Computed values

GGA-PBEsol run on Ag2RbPS4 (I-42m), on the lattice of Na2RbPS4 finished: lowest optical phonon at the zone centre (negative if imaginary) = -25.92 cm⁻¹, mean electronic relative permittivity = 5.872, long-wavelength refractive index (mean over directions) = 2.423, birefringence (extraordinary less ordinary index) = -0.197